formula  symmetry  theory  remark  result
K2CuFeH6  P4/mmm  PET-OMat-S (machine-learned potential)  -  conventional cell volume 113.3 Å³; number of formula units Z 1; volume per atom 11.33 Å³
C11H19N3O6  No. 2  r2SCAN+rVV10  -  unit-cell volume 641.2 Å³; number of atoms in the cell 78; volume per atom 8.220 Å³
V4Cr3Fe intermetallic  No. 123  r²SCAN  -  conventional cell volume (Z = 1) 100.9 Å³
Mg4CoPd2Ag intermetallic  No. 166  PBEsol  not the ground state  unit cell volume (hexagonal axes, Z = 3) 372.9 Å³
C15 HoIr2  -  MACE-MPA-0 (a learned potential that was trained on PBE), at its own relaxed structure and not DFT's  -  conventional cell volume (Z = 8) 432.2 Å³
rutile-type chromium(IV) oxide  -  MACE-MPA-0 (machine-learned potential)  -  unit cell volume 60.44 Å³; number of atoms in the cell 6
TiNb5C6 (titanium niobium carbide)  No. 12  r²SCAN  -  unit-cell volume 265.7 Å³; number of atoms in the cell 24; volume per atom 11.07 Å³
Ni  Fm-3m  PBEsol  -  cell volume (4 atoms) 41.63 Å³
FeIr3 intermetallic  No. 221  CHGNet 0.3.0 (machine-learned potential)  not the ground state  unit cell volume 54.88 Å³; number of formula units Z 1
Er3Y7FeIn3 intermetallic  No. 194  PBE  -  volume of the conventional unit cell (28 atoms) 786.5 Å³; volume per atom 28.09 Å³
Mg2Zn5O7 (magnesium zinc oxide)  No. 160  r²SCAN  -  unit-cell volume (hexagonal axes, 42 atoms) 497.9 Å³
Pd3CdB (palladium cadmium boride)  No. 221  r²SCAN  -  volume of the unit cell 73.15 Å³; number of formula units Z 1
LiGa intermetallic  No. 227  PBEsol  -  volume of the conventional unit cell 231.6 Å³; number of atoms in the cell 16
HgZnTe2 (mercury zinc telluride)  No. 156  PBEsol  -  unit cell volume 124.0 Å³; number of formula units Z 1; volume per atom 31.01 Å³
La2CdGe (lanthanum cadmium germanide)  No. 38  PET-OMAD-S (machine-learned potential)  -  unit cell volume 226.2 Å³; number of formula units Z 2
Cd3 Ga1 In2 P3 Se3  No. 8  MACE-MPA-0+D3(BJ) (machine-learned potential)  -  unit-cell volume 620.4 Å³; number of atoms in the cell 24